| Formula | Symmetry | Functional | Result |
|---|---|---|---|
| Pd4S | P-421c, tetragonal | DFT (r2SCAN) | resistivity times mean free path along worst axis 34.1 ×10⁻¹⁶ Ω m² |
| La6Ni2Cu | Immm, orthorhombic | DFT (r2SCAN) | resistivity times mean free path along worst axis 33.5 ×10⁻¹⁶ Ω m² |
| V2Ir3Al | P4/mmm | DFT (r2SCAN) | resistivity times mean free path along worst axis 16.4 ×10⁻¹⁶ Ω m² |
| CuAg4Zn5 | P4/mmm, tetragonal | DFT (r2SCAN) | resistivity times mean free path along worst axis 10.2 ×10⁻¹⁶ Ω m² |
| Ca4IrPd | C2/c, monoclinic | DFT (r2SCAN) | resistivity times mean free path along worst axis 43.7 ×10⁻¹⁶ Ω m² |
| MgZrTi | P4/nmm, tetragonal | DFT (r2SCAN) | resistivity times mean free path along worst axis 49.1 ×10⁻¹⁶ Ω m² |
| Sc5Al | P4/mmm, tetragonal | DFT (r2SCAN) | resistivity times mean free path along worst axis 110 ×10⁻¹⁶ Ω m²; spin polarisation of current 35 % |
| Cu2PtSe4 | Imma, orthorhombic | DFT (r2SCAN) | resistivity times mean free path along worst axis 37.4 ×10⁻¹⁶ Ω m² |
| Zr3Pd12Ag | P4/mmm, tetragonal | DFT (r2SCAN) | resistivity times mean free path along worst axis 42.8 ×10⁻¹⁶ Ω m² |
| CaPd2As2 | I4/mmm | DFT (r2SCAN) | resistivity times mean free path along worst axis 17.4 ×10⁻¹⁶ Ω m² |
| LaMg2Ni | Cmcm, orthorhombic | DFT (r2SCAN) | resistivity times mean free path along worst axis 35.4 ×10⁻¹⁶ Ω m² |
| La3AuZn2 | P4/mmm, tetragonal | DFT (r2SCAN) | resistivity times mean free path along worst axis 22.0 ×10⁻¹⁶ Ω m² |
| U3Hf2ZrN6 | C2/m, monoclinic | DFT (r2SCAN) | resistivity times mean free path along worst axis 17.4 ×10⁻¹⁶ Ω m²; spin polarisation of current -7 % |
| MnPd2Au9 | P4/mmm, tetragonal | DFT (r2SCAN) | resistivity times mean free path along worst axis 14.7 ×10⁻¹⁶ Ω m²; spin polarisation of current 20 % |
| TiAs | P63/mmc, hexagonal | DFT (r2SCAN) | resistivity times mean free path along worst axis 30.1 ×10⁻¹⁶ Ω m² |
| Ca2Au9Zn2Sn | C222, orthorhombic | DFT (r2SCAN) | resistivity times mean free path along worst axis 23.4 ×10⁻¹⁶ Ω m² |